First-principles data

According to r²SCAN, the magnesium nickel palladium nitride MgNi₂PdN [P4/mmm] has a reflectance (450 nm) of 44 %, a reflectance (550 nm) of 45 %, a reflectance (633 nm) of 51 % and a reflectance (650 nm) of 52 %.